Crystal; Space group; Functional; Result
C8H18Si2; No. 14; r²SCAN+rVV10 shifted to the HSE06 gap; "long-wavelength index of refraction 1.59; high-frequency dielectric constant 2.54; refractive index n (λ = 589 nm) 1.61; optical birefringence (λ → ∞) 0.104; double refraction for 589 nm light 0.118; Vd 41"
PbMn(PO4)2; C2/m; r²SCAN+U shifted to the HSE06 gap; "long-wavelength index of refraction 2.03; high-frequency dielectric constant 4.11; refractive index n (λ = 589 nm) 2.12; optical birefringence (λ → ∞) 0.097; double refraction for 589 nm light 0.139; Vd 13"
BiNpRb2Te4; No. 10; r²SCAN+rVV10 shifted to the HSE06 gap; "long-wavelength index of refraction 2.75; high-frequency dielectric constant 7.55; refractive index n (λ = 589 nm) 3.23; optical birefringence (λ → ∞) 0.274; double refraction for 589 nm light 0.627; optical absorption edge at 1 μm⁻¹ (direct transitions only) 2.03 eV"
MoO12P4; No. 15; r²SCAN+U shifted to the HSE06 gap; "long-wavelength index of refraction 1.76; high-frequency dielectric constant 3.08; refractive index n (λ = 589 nm) 1.83; optical birefringence (λ → ∞) 0.146; double refraction for 589 nm light 0.257; optical absorption edge at 1 μm⁻¹ (direct transitions only) 2.58 eV"
C16H18CuO10; P-1; r²SCAN+rVV10 shifted to the HSE06 gap; "long-wavelength index of refraction 1.73; high-frequency dielectric constant 3.01; refractive index n (λ = 589 nm) 1.78; optical birefringence (λ → ∞) 0.405; double refraction for 589 nm light 0.455; Vd 24"
K3PS3; No. 198; r²SCAN+rVV10 shifted to the HSE06 gap; "long-wavelength index of refraction 1.93; high-frequency dielectric constant 3.74; refractive index n (λ = 589 nm) 2.01; Vd 17; optical absorption edge at 1 μm⁻¹ (direct transitions only) 3.68 eV; theoretical onset energy in excess of the band gap Eg 0.11 eV"
PbY2I2; R-3m; r²SCAN+rVV10 shifted to the HSE06 gap; "long-wavelength index of refraction 3.42; high-frequency dielectric constant 11.7; refractive index n (λ = 589 nm) 2.39; optical birefringence (λ → ∞) 0.767; double refraction for 589 nm light 1.852; optical absorption edge at 1 μm⁻¹ (direct transitions only) 0.99 eV"
C24H35I2NO5; P1; r²SCAN+rVV10 shifted to the HSE06 gap; "long-wavelength index of refraction 1.68; high-frequency dielectric constant 2.83; refractive index n (λ = 589 nm) 1.71; optical birefringence (λ → ∞) 0.144; double refraction for 589 nm light 0.171; Vd 29"
FeRbSe3Zr; No. 11; r²SCAN+rVV10 shifted to the HSE06 gap; "long-wavelength index of refraction 2.81; high-frequency dielectric constant 7.92; refractive index n (λ = 589 nm) 3.10; optical birefringence (λ → ∞) 0.598; double refraction for 589 nm light 0.987; optical absorption edge at 1 μm⁻¹ (direct transitions only) 0.94 eV"
AgBr8Ga2; No. 12; r²SCAN+rVV10 shifted to the HSE06 gap; "long-wavelength index of refraction 2.16; high-frequency dielectric constant 4.65; refractive index n (λ = 589 nm) 2.07; optical birefringence (λ → ∞) 0.465; double refraction for 589 nm light 0.495; optical absorption edge at 1 μm⁻¹ (direct transitions only) 1.20 eV"
AgAs2KSi; No. 67; r²SCAN+rVV10 shifted to the HSE06 gap; "long-wavelength index of refraction 2.89; high-frequency dielectric constant 8.38; refractive index n (λ = 589 nm) 3.01; optical birefringence (λ → ∞) 0.708; double refraction for 589 nm light 0.682; optical absorption edge at 1 μm⁻¹ (direct transitions only) 1.19 eV"
La4O22Si4Ti5; No. 12; r²SCAN+U shifted to the HSE06 gap; "long-wavelength index of refraction 2.20; high-frequency dielectric constant 4.83; refractive index n (λ = 589 nm) 1.86; optical birefringence (λ → ∞) 0.427; double refraction for 589 nm light 0.397; optical absorption edge at 1 μm⁻¹ (direct transitions only) 1.16 eV"
CN2Pm2S2; No. 12; r²SCAN shifted to the HSE06 gap; "long-wavelength index of refraction 2.29; high-frequency dielectric constant 5.25; refractive index n (λ = 589 nm) 2.39; optical birefringence (λ → ∞) 0.354; double refraction for 589 nm light 0.398; Vd 19"
ZnInVCl6; C2; r²SCAN+U+rVV10 shifted to the HSE06 gap; "long-wavelength index of refraction 2.04; high-frequency dielectric constant 4.15; refractive index n (λ = 589 nm) 1.82; optical birefringence (λ → ∞) 0.162; double refraction for 589 nm light 0.599; optical absorption edge at 1 μm⁻¹ (direct transitions only) 1.76 eV"
GeI6PbRb2; No. 225; r²SCAN shifted to the HSE06 gap + SOC; "long-wavelength index of refraction 2.86; high-frequency dielectric constant 8.21; refractive index n (λ = 589 nm) 3.11; optical absorption edge at 1 μm⁻¹ (direct transitions only) 0.62 eV; theoretical onset energy in excess of the band gap Eg 0.22 eV; optical absorption edge at 10 μm⁻¹ (direct transitions only) 1.56 eV"
I3OsPr3; No. 11; r²SCAN+rVV10 shifted to the HSE06 gap; "long-wavelength index of refraction 4.52; high-frequency dielectric constant 20.5; refractive index n (λ = 589 nm) 3.16; optical birefringence (λ → ∞) 2.416; double refraction for 589 nm light 1.015; optical absorption edge at 1 μm⁻¹ (direct transitions only) 0.45 eV"
RaEu2F8; C2/m; r²SCAN shifted to the HSE06 gap; "long-wavelength index of refraction 1.53; high-frequency dielectric constant 2.33; refractive index n (λ = 589 nm) 1.53; optical birefringence (λ → ∞) 0.018; double refraction for 589 nm light 0.018; Vd 110"
O12PbTl4U3; No. 229; r²SCAN shifted to the HSE06 gap; "long-wavelength index of refraction 2.29; high-frequency dielectric constant 5.26; refractive index n (λ = 589 nm) 2.38; Vd 19; optical absorption edge at 1 μm⁻¹ (direct transitions only) 3.79 eV; theoretical onset energy in excess of the band gap Eg 0.58 eV"
Cs3Ba(AsO4)2; C2/m; r²SCAN shifted to the HSE06 gap; "long-wavelength index of refraction 1.79; high-frequency dielectric constant 3.20; refractive index n (λ = 589 nm) 2.00; optical birefringence (λ → ∞) 0.306; double refraction for 589 nm light 0.777; optical absorption edge at 1 μm⁻¹ (direct transitions only) 2.48 eV"
Rb5CuCl6; C2/m; r²SCAN+rVV10 shifted to the HSE06 gap; "long-wavelength index of refraction 1.57; high-frequency dielectric constant 2.45; refractive index n (λ = 589 nm) 1.58; optical birefringence (λ → ∞) 0.026; double refraction for 589 nm light 0.027; Vd 47"
GaGdO3; No. 167; r²SCAN shifted to the HSE06 gap; "long-wavelength index of refraction 2.03; high-frequency dielectric constant 4.11; refractive index n (λ = 589 nm) 2.06; optical birefringence (λ → ∞) 0.068; double refraction for 589 nm light 0.070; Vd 48"
Bi2Ca2ORa2; No. 139; r²SCAN+rVV10 shifted to the HSE06 gap; "long-wavelength index of refraction 2.96; high-frequency dielectric constant 8.77; refractive index n (λ = 589 nm) 3.41; optical birefringence (λ → ∞) 0.196; double refraction for 589 nm light 0.272; optical absorption edge at 1 μm⁻¹ (direct transitions only) 0.95 eV"
PdNb2O6; C2/c; r²SCAN shifted to the HSE06 gap; "long-wavelength index of refraction 2.33; high-frequency dielectric constant 5.42; refractive index n (λ = 589 nm) 2.46; optical birefringence (λ → ∞) 0.260; double refraction for 589 nm light 0.364; Vd 9.9"
CrSiTe3; No. 148; r²SCAN+rVV10 shifted to the HSE06 gap; "long-wavelength index of refraction 3.40; high-frequency dielectric constant 11.5; refractive index n (λ = 589 nm) 3.91; optical birefringence (λ → ∞) 0.450; double refraction for 589 nm light 0.673; optical absorption edge at 1 μm⁻¹ (direct transitions only) 1.40 eV"